{"compound": "Ga2Al2Te3SSe2", "space_group": "P1", "method": "r2SCAN", "unit cell volume [Å³]": 286.6, "number of atoms in the cell": 10}
{"compound": "moncheite (PtTe2)", "method": "PBEsol", "unit cell volume (3 atoms) [Å³]": 72.14}
{"compound": "YSb", "space_group": "P6_3/mmc", "method": "BLYP", "remark": "doubtful: it relaxed to a cell whose proportions differ from the given one's by over 8%", "unit cell volume [Å³]": 127.1, "number of atoms in the cell": 4}
{"compound": "Sr2HfSnO6", "space_group": "P4/mmm", "method": "PBEsol", "unit cell volume [Å³]": 135.8, "number of formula units Z": 1}
{"compound": "PdSnSe3", "space_group": "P2_1/m", "method": "optB88-vdW", "unit cell volume [Å³]": 244.5, "number of atoms in the cell": 10}
{"compound": "MgZnTe2", "space_group": "P-4m2", "method": "SCAN", "unit cell volume [Å³]": 123.5, "number of formula units Z": 1, "volume per atom [Å³]": 30.88}
{"compound": "InBr2I", "space_group": "P6_3/mmc", "method": "HISS", "unit cell volume [Å³]": 394.1, "number of atoms in the cell": 8}
{"compound": "WMo", "space_group": "Cmme", "method": "PET-OMat-S (machine-learned potential)", "unit cell volume (8 atoms) [Å³]": 127.9}
{"compound": "Nd2Ti3O8Cl2", "space_group": "Pbcn", "method": "r2SCAN", "unit cell volume (Z = 4) [Å³]": 864.0, "volume per atom [Å³]": 14.40}
{"compound": "Sr2TiZrO6", "space_group": "P4/mmm", "method": "rigid-ion Morse (force field)", "unit cell volume [Å³]": 133.1, "number of formula units Z": 1}
{"compound": "Fe4Rh5Zn", "space_group": "P4/mmm", "method": "PET-OMat-S (machine-learned potential)", "unit cell volume [Å³]": 136.1, "number of atoms in the cell": 10}
{"compound": "NaFe4As12", "space_group": "Im-3", "method": "r2SCAN", "unit cell volume [Å³]": 578.0, "number of formula units Z": 2, "volume per atom [Å³]": 17.00}